First-principles data

Crystal  Space group  Theory  Computed energy band gap [eV]
CrOF  No. 59  HSE06  4.08
Mn4P3  No. 12  HISS  0.00
Cs2Sn2As2Se  No. 12  HSE06  0.00
KNaI2Cl4  No. 2  HSE06  3.02